| formula | space group | method | ρ [g/cm^3] | energy relative to competing phases [meV/atom] | energy of cohesion [eV atom⁻¹] | expt. |
|---|---|---|---|---|---|---|
| CaO2 | Pna21 | r2SCAN | 3.22 | -2 | 4.75 | CaO2 (I4/mmm): density = 3.23 g/cm³ |